First-principles data

- ScInO3 [Pm-3m]: DFT (PBE) cell volume V (Z = 1) 67.05 Å³
- SrAgP [P-6m2]: DFT (r2SCAN) cell volume V 70.85 Å³, number of atoms in the cell 3